DFT (r2SCAN) gives LaZnPO in R3̄m a lattice vibrational free energy at 50 K of 41 meV per atom, a lattice vibrational free energy at 100 K of 38 meV per atom, a lattice vibrational free energy at 200 K of 23 meV per atom, a lattice vibrational free energy at 298 K of -2 meV per atom, a lattice vibrational free energy at 600 K of -119 meV per atom and a lattice vibrational free energy at 1000 K of -333 meV per atom.

DFT (r2SCAN) predicts that La4Ir6O19 in I23 has an effective mass of electrons of 2.10 m₀.

DFT (r2SCAN) gives CaIn2SnO6 in R3 (-0.75% biaxial strain in the (10-10) plane) a frequency of the lowest Γ-point optical mode (negative values denote imaginary frequencies) of 136.5 cm-1, an average ε∞ of 4.047 and a polarization-averaged long-wavelength refractive index of 2.012.

hybrid DFT (HSE06) gives Li₂TiO₃ in C2/c a calculated minimum direct band gap of 4.18 eV, a D_calc of 3.55 g/cm3 and an energy relative to competing phases of 9 meV per atom. In experiments on Li2TiO3 (β, C2/c), the density is 3.412 g/cm³ (ceramic, biphasic sample, nominal 50 mol% Li2TiO3 in Li4SiO4, XRD Rietveld refinement).

DFT (r2SCAN) predicts that amorphous Fe78P12B10 (remark: a learned potential made the glass) has a material density of 7.162 g/cm3, a ⟨CN⟩ of 12.205, a bond length averaged over all bonds of 2.516 Å and a formation energy relative to the pure elements of -0.058 eV per atom.

r²SCAN+D4 gives K₂MgH₃F(100) surface in Immm (9.9 Å film) a valence band maximum below the vacuum level of 4.4 eV.

DFT-PBEsol gives In₂B₄As₃Bi₃ in P3m1 (on the lattice of In2B4As3Sb3) (remark: without LO-TO splitting) a top zone-centre optical mode of 660 cm-1.

r²SCAN+U predicts that ZnCrO₃ in C2/c has a magnetisation μ0M of 0.44 T.

DFT (r2SCAN) gives Hf₂MoAl in Fm3̄m a formation energy of -0.3 eV per atom.

r²SCANh gives Ag7Ga8MoTe4S12 in P1 a D_calc of 5.08 g/cm3 and an energy relative to competing phases of 121 meV per atom.

HSE06+SOC gives GaN/In0.1875Al0.8125N on In0.1875Al0.8125N(0001) a conduction-band offset (In₀.₁₈₇₅Al₀.₈₁₂₅N minus GaN) of 0.308 eV, a calculated band gap of GaN of 3.219 eV and a calculated band gap of In₀.₁₈₇₅Al₀.₈₁₂₅N of 3.669 eV.

MS1 gives a (0001)-cut slab of Sc₃Rh₂ (about 11 Å thick, with Lu for the outermost Sc) an electron work function of 2.4 eV.

DFT (r2SCAN) gives Mn₂Ir(010) surface in Cmmm a specific surface energy of 2.5 J m⁻².

SCAN+rVV10 gives C3H12BN in R3m (at 3 GPa) an effective mass of electrons of 1.39 m₀.

r²SCAN+rVV10 predicts that BiScS₂ in P3m1 has a bare conduction-electron plasma energy Ep of 4.28 eV, a lowest bare plasma energy over all polarisations of 0.35 eV, an energy of the lowest plasmon mode of 7.46 eV, an interband threshold energy Eib of 1.21 eV, a fraction of incident sunlight absorbed by an opaque specimen of 56 % and a visible light transmittance of a 10 nm film of 44 %.

hybrid DFT (HSE06) gives LaCoAs₂ in P4/nmm a calculated energy band gap of 0.0 eV.